First-principles data

According to PBEsol, Li3Cs2At5 in C2/m, monoclinic (biaxial ε_∥ = +1.2%, (100) plane) has a lowest optical phonon at the zone centre (negative if imaginary) of 22.02 cm⁻¹.
At the HSE06+D3(BJ) level, Hf2SnS2Se4 in P3m1 (+1% uniaxial strain along [11-20]) shows a lowest optical phonon at the zone centre (negative if imaginary) of 22.24 cm⁻¹.
At the r²SCAN level, NbZrCN in R3m shows a lowest optical phonon at the zone centre (negative if imaginary) of 149.3 cm⁻¹.
According to SevenNet-l3i5 (machine-learned potential), RuMoTi2N4 in P-6m2, hexagonal has a lowest optical phonon at the zone centre (negative if imaginary) of -273.5 cm⁻¹.
According to PET-OMAD-S (machine-learned potential), InZnAuY in F-43m, cubic has a lowest optical phonon at the zone centre (negative if imaginary) of 92.67 cm⁻¹.
According to r²SCAN, MnCrCaP2 in I-4m2, tetragonal (biaxial ε_∥ = +1.5%, (100) plane) (remark: doubtful) has a lowest optical phonon at the zone centre (negative if imaginary) of 128.9 cm⁻¹.
At the PET-OMat-S (machine-learned potential) level, CoCeGe3 in I4mm, tetragonal (under uniaxial strain of +1% in the [100] direction, other dimensions fixed) shows a lowest optical phonon at the zone centre (negative if imaginary) of 93.31 cm⁻¹.
At the r²SCAN level, KH3N3C3O3Cl in R3m, rhombohedral shows a lowest optical phonon at the zone centre (negative if imaginary) of 35.42 cm⁻¹, a mean electronic relative permittivity of 2.138, a long-wavelength refractive index (mean over directions) of 1.462 and a birefringence (extraordinary less ordinary index) of -0.192.
According to r²SCAN, Al5P3As2 in I-4m2, tetragonal has a lowest optical phonon at the zone centre (negative if imaginary) of 83.50 cm⁻¹, a mean lattice thermal conductivity at 300 K of 49.70 W/(m K), a lattice thermal conductivity across the c axis at 300 K of 59.15 W/(m K) and a mean lattice thermal conductivity at 300 K with a single isotope of each element of 49.70 W/(m K).
At the r²SCAN level, Cr2SrSb2 in P-3m1, trigonal shows a lowest optical phonon at the zone centre (negative if imaginary) of 68.51 cm⁻¹.
According to PBEsol, Ba2CaB2Se4O2 in P-1 has a lowest optical phonon at the zone centre (negative if imaginary) of 37.89 cm⁻¹, a mean electronic relative permittivity of 4.998 and a long-wavelength refractive index (mean over directions) of 2.236.
According to PBEsol, Rb2CdF2I2 in I4/mmm (-1.5% biaxial strain in the (001) plane, other dimensions held) has a lowest optical phonon at the zone centre (negative if imaginary) of 37.54 cm⁻¹, a mean electronic relative permittivity of 3.493, a long-wavelength refractive index (mean over directions) of 1.869 and a birefringence (extraordinary less ordinary index) of 0.158.
According to PET-OMAD-S (machine-learned potential), MoSi2-type PdTi2 in I4/mmm, tetragonal (uniaxial strain ε = -1.5% along [100]) has a lowest optical phonon at the zone centre (negative if imaginary) of 156.7 cm⁻¹.
According to PET-OMat-S (machine-learned potential), PbCdLi2Br6 in R3, rhombohedral has a lowest optical phonon at the zone centre (negative if imaginary) of 44.44 cm⁻¹.
According to PBEsol, Ge5SiC2 in R3m, rhombohedral has a lowest optical phonon at the zone centre (negative if imaginary) of 58.11 cm⁻¹.
At the PBEsol level, indium(III) oxide in Pbcn, orthorhombic (+3% biaxial strain parallel to (010), zero out-of-plane strain) shows a lowest optical phonon at the zone centre (negative if imaginary) of 88.66 cm⁻¹.
According to EAM (force field), Ni2Pt in Cmcm, orthorhombic has a lowest optical phonon at the zone centre (negative if imaginary) of 101.0 cm⁻¹.
At the PBEsol level, aluminium tantalate in Cmmm, orthorhombic shows a lowest optical phonon at the zone centre (negative if imaginary) of 99.17 cm⁻¹.
According to PBEsol, TiHfSi in I4/mmm, tetragonal has a lowest optical phonon at the zone centre (negative if imaginary) of 105.9 cm⁻¹, a resistivity from phonons at 300 K (in the basal plane) of 31.99 μΩ cm, a resistivity from phonons at 300 K (along c) of 32.65 μΩ cm, an electron-phonon coupling constant λ of 0.511 and an electrons' mean free path at 300 K of 3.769 nm.
According to rVV10, Pt3TeS2Se3 in Cm (-3% uniaxial strain along [010], other dimensions held) has a lowest optical phonon at the zone centre (negative if imaginary) of 68.11 cm⁻¹.
According to PET-MAD-S 1.6 (machine-learned potential), SrSnS2 in Cm has a lowest optical phonon at the zone centre (negative if imaginary) of -62.59 cm⁻¹.
According to vdW-DF, NbAg3S4 in P-43m, cubic has a lowest optical phonon at the zone centre (negative if imaginary) of 23.77 cm⁻¹.
According to rVV10, K2ThBr6 in P-31m (-1% uniaxial strain along [11-20]) has a lowest optical phonon at the zone centre (negative if imaginary) of -25.44 cm⁻¹.
At the r²SCAN level, Au2CaBaSb2 in P-3m1, trigonal shows a lowest optical phonon at the zone centre (negative if imaginary) of 37.27 cm⁻¹.